{"formula": "YMnFe4", "sg": "F-43m", "xc": "phonons alone in PBEsol, with the spins held in order, at 300 K", "remark": "relaxed again to a volume 10% smaller than its try's", "phonon-limited electrical resistivity at 300 K [μΩ-cm]": 34.22, "electron mean free path due to electron-phonon scattering at 300 K [nm]": 3.4}